V₃ReW₂P₆ (P3̄1m) by SevenNet-l3i5 (machine-learned potential) => transverse sound velocity vt of the polycrystalline aggregate 3.093 km/s, θD from the mean sound velocity 429.9 K
Nb₆AgHg₃ (Amm2) by PET-MAD-S 1.6 (machine-learned potential) => transverse sound velocity vt of the polycrystalline aggregate 1.832 km/s, θD from the mean sound velocity 231.3 K